With r2SCAN, we obtain for Ag3VO4 in P212121 a volume of the conventional unit cell of 469.1 Å³, a number of formula units Z of 4 and a volume per atom of 14.66 Å³.

Calculations on magnesium orthostannate (Mg2SnO4) in Cmc2_1 with MACE-MPA-0 (machine-learned potential) yield a volume of the conventional unit cell (Z = 4) of 310.0 Å³ and a volume per atom of 11.07 Å³.

Calculations on zircon-type ytterbium vanadate with r2SCANh yield a volume of the conventional unit cell (24 atoms) of 307.0 Å³.

Calculations on ScIrZn4 in F-43m with r2SCAN yield a volume of the conventional unit cell of 340.8 Å³ and a number of atoms in the cell of 24.

Calculations on PaAs in Fm-3m with r2SCAN yield a volume of the conventional unit cell (8 atoms) of 193.3 Å³ and a volume per atom of 24.16 Å³.

Calculations on HfCrAl in Imma with r2SCAN yield a volume of the conventional unit cell of 203.6 Å³ and a number of atoms in the cell of 12.

Calculations on antifluorite Rb2O in Fm-3m with r2SCAN+rVV10 yield a volume of the conventional unit cell (12 atoms) of 299.6 Å³ and a volume per atom of 24.97 Å³.

Calculations on Sn2TaO6 in Cmmm with r2SCAN+rVV10 yield a volume of the conventional unit cell (36 atoms) of 450.0 Å³.

Calculations on gallium(III) antimonide (GaSb) in I-4m2 with PBEsol yield a volume of the conventional unit cell of 90.98 Å³ and a number of formula units Z of 2.

Calculations on Zr2ZnN in C2/m with LDA yield a volume of the conventional unit cell (24 atoms) of 369.1 Å³ and a volume per atom of 15.38 Å³.

With r2SCAN, we obtain for AlGa2As2Sb in P3m1 a volume of the conventional unit cell of 149.6 Å³, a number of formula units Z of 1 and a volume per atom of 24.93 Å³.

With PBEsol, we obtain for Pd6Sn2Si in P-62m a volume of the conventional unit cell (Z = 1) of 141.8 Å³ and a volume per atom of 15.76 Å³.

Calculations on ordered Zn0.5Mg0.5S in P4/mmm with PBEsol+SOC yield a volume of the conventional unit cell of 66.42 Å³ and a number of atoms in the cell of 4.

With r2SCAN, we obtain for CeCo2Ni in R-3m a volume of the conventional unit cell (hexagonal axes, 36 atoms) of 521.3 Å³ and a volume per atom of 14.48 Å³.

With r2SCAN+rVV10, we obtain for NiGaS2Cl in R3m a volume of the conventional unit cell (hexagonal axes) of 290.6 Å³, a number of atoms in the cell of 15 and a volume per atom of 19.37 Å³.

With BLYP, we obtain for Ca2IrPtSn4 in Amm2 a volume of the conventional unit cell of 398.3 Å³ and a number of atoms in the cell of 16.

With PBEsol, we obtain for YLu3Cu4C4 in Amm2 a volume of the conventional unit cell of 352.4 Å³ and a number of atoms in the cell of 24.

With r2SCAN, we obtain for ordered In0.8Al0.2Sb in I-4 a volume of the conventional unit cell of 678.5 Å³ and a number of atoms in the cell of 20.

With MACE-MPA-0 (machine-learned potential), we obtain for LaZr2N3 in I4/mmm a volume of the conventional unit cell (12 atoms) of 170.8 Å³ and a volume per atom of 14.23 Å³.

With PET-OMAD-S (machine-learned potential), we obtain for Rb6Te2Se in Immm a volume of the conventional unit cell (18 atoms) of 847.9 Å³.

Calculations on Sr2Co3O8 in R-3m with r2SCAN yield a volume of the conventional unit cell (hexagonal axes, 39 atoms) of 473.1 Å³.

Calculations on Pb2Cd3S4Se in Imm2 with PET-MAD-S 1.6+D3(BJ) (machine-learned potential) yield a volume of the conventional unit cell (20 atoms) of 586.3 Å³ and a volume per atom of 29.32 Å³.

With r2SCAN, we obtain for In2AlGaN3As in Pm a volume of the conventional unit cell (Z = 1) of 124.7 Å³.

With PBEsol, we obtain for HfW3O8 in C222 a volume of the conventional unit cell of 270.0 Å³, a number of formula units Z of 2 and a volume per atom of 11.25 Å³.